Simulation summary

1. K2O6Sc2Sn (C2/m): r2SCAN formation energy -2.73 eV/atom
2. Ga4OSe4 (P2/m): r2SCAN formation energy -0.90 eV/atom
3. wolframite-type MnMoO4: r²SCAN+U formation energy -2.07 eV/atom; vs lab value: MnMoO4 (C2/m): formation enthalpy -1192 kJ/mol, or -2.059 eV/atom (298 K)
4. skutterudite As12Fe4La: r2SCAN formation energy -0.33 eV/atom